Computed values

According to DFT (r2SCAN), Hf$_4$AlN$_3$ [#194] has an atomic volume of 13.6 A^3/atom.
According to DFT (r2SCAN), Ga$_4$P$_2$AsSb [#156] has an atomic volume of 22.9 A^3/atom.
According to DFT (r2SCAN), SnSi$_5$C$_6$ [#21] has an atomic volume of 11.1 A^3/atom.
According to PET-MAD-S 1.6 (machine-learned potential), CaRh3Si2 [P6/mmm] has an atomic volume of 16.1 A^3/atom.
According to PET-OMat-S (machine-learned potential), RuFe$_2$Cr [#139] has an atomic volume of 11.9 A^3/atom.
According to r2SCAN-L, NiSc$_2$Sb [#38] has an atomic volume of 20.1 A^3/atom.
According to DFT (PBEsol), Ni$_3$MgLi$_2$H$_9$ [#164] has an atomic volume of 6.8 A^3/atom.
According to DFT (r2SCAN), ZrMn2Fe3 [R3m] has an atomic volume of 14.0 A^3/atom.
According to DFT (r2SCAN), AlGa2NAs2 [Imm2] (+0.75% uniaxial strain along [100]) has an atomic volume of 18.1 A^3/atom.
At the DFT (PBEsol) level, ZrBa$_2$S$_2$Te$_2$ [#139] (under uniaxial strain of -1.5% in the [001] direction) shows an atomic volume of 30.1 A^3/atom.
According to r2SCAN+rVV10, NbAuF$_{10}$ [#2] has an atomic volume of 14.3 A^3/atom.
According to rev-vdW-DF2, Al2InGaSe2S2 [P1] (remark: doubtful: it relaxed to a cell whose proportions differ from the given one's by over 8%) has an atomic volume of 24.2 A^3/atom.